Computed values

r2SCAN+rVV10 predicts that a-(Al2O3)0.204(HfO2)0.395(SiO2)0.331(Sc2O3)0.07 (remark: a learned potential made the glass; this method failed its lab check; its conductivities tend to be low) has a k_AF (T = 600 K) of 0.982 W/(m·K). r2SCAN+rVV10 gives amorphous Sb16Te64Se20 (remark: a learned potential made the glass; this method failed its lab check; its conductivities tend to be low) a k_AF (T = 100 K) of 0.142 W/(m·K), a k_AF (T = 150 K) of 0.148 W/(m·K), a k_AF (T = 200 K) of 0.150 W/(m·K), a k_AF (T = 250 K) of 0.151 W/(m·K), a k_AF (T = 400 K) of 0.152 W/(m·K) and a k_AF (T = 500 K) of 0.152 W/(m·K). r2SCAN+rVV10 gives a-Si0.84Ca0.16O1.384N0.304 (remark: a learned potential made the glass; this method failed its lab check; its conductivities tend to be low) a k_AF (T = 100 K) of 0.427 W/(m·K), a k_AF (T = 150 K) of 0.610 W/(m·K), a k_AF (T = 200 K) of 0.740 W/(m·K), a k_AF (T = 250 K) of 0.833 W/(m·K), a k_AF (T = 400 K) of 1.00 W/(m·K) and a k_AF (T = 500 K) of 1.06 W/(m·K). r2SCAN+rVV10 predicts that a-(HfO2)0.88(SiO2)0.12 (remark: a learned potential made the glass; this method failed its lab check; its conductivities tend to be low) has a k_AF (T = 600 K) of 0.953 W/(m·K). r2SCAN+rVV10 gives a-In18As44S38 (at.%) (remark: a learned potential made the glass; this method failed its lab check; its conductivities tend to be low) a k_AF (T = 100 K) of 0.180 W/(m·K), a k_AF (T = 150 K) of 0.200 W/(m·K), a k_AF (T = 200 K) of 0.209 W/(m·K), a k_AF (T = 250 K) of 0.214 W/(m·K), a k_AF (T = 400 K) of 0.220 W/(m·K) and a k_AF (T = 500 K) of 0.222 W/(m·K). r2SCAN+rVV10 gives a-(GeO2)0.84(PbO)0.16 (remark: a learned potential made the glass; this method failed its lab check; its conductivities tend to be low) a k_AF (T = 600 K) of 0.584 W/(m·K). r2SCAN+rVV10 predicts that a-(In2O3)0.818(WO3)0.182 (remark: a learned potential made the glass; this method failed its lab check; its conductivities tend to be low) has a k_AF (T = 600 K) of 0.837 W/(m·K). r2SCAN+rVV10 predicts that a-As25S75 (at.%) (remark: a learned potential made the glass; this method failed its lab check; its conductivities tend to be low) has a k_AF (T = 100 K) of 0.133 W/(m·K), a k_AF (T = 150 K) of 0.144 W/(m·K), a k_AF (T = 200 K) of 0.149 W/(m·K), a k_AF (T = 250 K) of 0.152 W/(m·K), a k_AF (T = 400 K) of 0.155 W/(m·K) and a k_AF (T = 500 K) of 0.156 W/(m·K). r2SCAN+rVV10 gives a-Ge20Te80 (at.%) (remark: a learned potential made the glass; this method failed its lab check; its conductivities tend to be low) a k_AF (T = 600 K) of 0.125 W/(m·K). r2SCAN+rVV10 gives a-C33H27Si27N13 (mass density 2.168 g cm⁻³) (remark: a learned potential made the glass; this method failed its lab check; its conductivities tend to be low) a k_AF (T = 100 K) of 0.355 W/(m·K), a k_AF (T = 150 K) of 0.538 W/(m·K), a k_AF (T = 200 K) of 0.668 W/(m·K), a k_AF (T = 250 K) of 0.759 W/(m·K), a k_AF (T = 400 K) of 0.904 W/(m·K) and a k_AF (T = 500 K) of 0.950 W/(m·K). r2SCAN+rVV10 predicts that a-Ge24As7Te29Se40 (at.%) (remark: a learned potential made the glass; this method failed its lab check; its conductivities tend to be low) has a k_AF (T = 600 K) of 0.129 W/(m·K). r2SCAN+rVV10 gives a-(HfO2)0.831(Ta2O5)0.093(ZrO2)0.077 (remark: a learned potential made the glass; this method failed its lab check; its conductivities tend to be low) a k_AF (T = 100 K) of 0.420 W/(m·K), a k_AF (T = 150 K) of 0.580 W/(m·K), a k_AF (T = 200 K) of 0.703 W/(m·K), a k_AF (T = 250 K) of 0.793 W/(m·K), a k_AF (T = 400 K) of 0.941 W/(m·K) and a k_AF (T = 500 K) of 0.988 W/(m·K). r2SCAN+rVV10 predicts that a-(Ta2O5)0.439(ZrO2)0.561 (remark: a learned potential made the glass; this method failed its lab check; its conductivities tend to be low) has a k_AF (T = 100 K) of 0.387 W/(m·K), a k_AF (T = 150 K) of 0.531 W/(m·K), a k_AF (T = 200 K) of 0.637 W/(m·K), a k_AF (T = 250 K) of 0.714 W/(m·K), a k_AF (T = 400 K) of 0.845 W/(m·K) and a k_AF (T = 500 K) of 0.887 W/(m·K). r2SCAN+rVV10 gives a-Ge31Te33S36 (at.%) (remark: a learned potential made the glass; this method failed its lab check; its conductivities tend to be low) a k_AF (T = 600 K) of 0.147 W/(m·K). r2SCAN+rVV10 gives amorphous Ga62In38 oxide (remark: a learned potential made the glass; this method failed its lab check; its conductivities tend to be low) a k_AF (T = 600 K) of 0.916 W/(m·K). r2SCAN+rVV10 predicts that amorphous Ga50Hf50 oxide (remark: a learned potential made the glass; this method failed its lab check; its conductivities tend to be low) has a k_AF (T = 600 K) of 0.939 W/(m·K). r2SCAN+rVV10 gives a-B40C60 (at.%, mass density 2.356 g cm⁻³) (remark: a learned potential made the glass; this method failed its lab check; its conductivities tend to be low) a k_AF (T = 600 K) of 2.51 W/(m·K). r2SCAN+rVV10 gives a-Ge40Te60 (at.%) (remark: a learned potential made the glass; this method failed its lab check; its conductivities tend to be low) a k_AF (T = 100 K) of 0.146 W/(m·K), a k_AF (T = 150 K) of 0.152 W/(m·K), a k_AF (T = 200 K) of 0.155 W/(m·K), a k_AF (T = 250 K) of 0.156 W/(m·K), a k_AF (T = 400 K) of 0.157 W/(m·K) and a k_AF (T = 500 K) of 0.157 W/(m·K). r2SCAN+rVV10 predicts that a-(Al2O3)0.305(HfO2)0.473(Nb2O5)0.221 (remark: a learned potential made the glass; this method failed its lab check; its conductivities tend to be low) has a k_AF (T = 100 K) of 0.390 W/(m·K), a k_AF (T = 150 K) of 0.563 W/(m·K), a k_AF (T = 200 K) of 0.696 W/(m·K), a k_AF (T = 250 K) of 0.796 W/(m·K), a k_AF (T = 400 K) of 0.966 W/(m·K) and a k_AF (T = 500 K) of 1.02 W/(m·K). r2SCAN+rVV10 gives amorphous Ta72Ga17Hf11 oxide (remark: a learned potential made the glass; this method failed its lab check; its conductivities tend to be low) a k_AF (T = 600 K) of 0.819 W/(m·K). r2SCAN+rVV10 predicts that a-(ZnO)0.721(Ga2O3)0.093(GeO2)0.186 (remark: a learned potential made the glass; this method failed its lab check; its conductivities tend to be low) has a k_AF (T = 600 K) of 0.850 W/(m·K). r2SCAN+rVV10 predicts that a-(SnO2)0.467(In2O3)0.173(Ga2O3)0.16(SiO2)0.2 (remark: a learned potential made the glass; this method failed its lab check; its conductivities tend to be low) has a k_AF (T = 600 K) of 0.822 W/(m·K).